Compound; Symmetry; Functional; Result
CsPrS2; R-3m; r2SCAN+rVV10; "Cs-site Vzz -14.4 ×10²¹ V/m²; Cs quadrupolar asymmetry parameter ηQ 0.00; magnitude of CQ(Cs) 1.19 MHz; highest-frequency Cs NQR line 0.256 MHz; S-site Vzz 0.00 ×10²¹ V/m²"
C22H38O6; P1; r2SCAN+rVV10 shifted to the HSE06 gap; "index of refraction at 30° to the b-axis for a wavelength of 589 nm 1.58; refractive index at 589 nm in a direction 49° from the a axis 1.60; refractive index (589 nm, 32° from c) 1.67"
YSb(100) [Fm-3m] on Co2Al9(001) [P21/c]; -; r2SCAN+rVV10; "ideal work of separation (W_sep) 1.53 J m-2; minimum atom–atom distance between film and substrate 2.61 Å; contact potential across the interface -0.33 eV"
intermetallic CaY2Ru; P4/mmm; DFT-r2SCAN; atomic volume 28.6 Å³/atom